{"compound": "LaRu2Si2(103) surface", "space_group": "I4/mmm", "system": "terminated by Ru over Si", "method": "r2SCAN", "electron work function [eV]": 3.91}